{"formula": "VRh/CdTe(110) Schottky junction", "xc": "r2SCAN with HSE06 band edges", "remark": "this method failed its lab check", "n-type barrier height [eV]": 0.26, "p-type barrier height [eV]": 0.98}
{"formula": "film of tetragonal TiAlN2(001) [rock salt (100)] on cubic Li2O(111)", "xc": "r2SCAN+rVV10 with HSE06 band edges", "remark": "this method failed a lab check: a barrier's change between two metals on one substrate", "n-type barrier height [eV]": 1.24, "p-type barrier height [eV]": 5.43}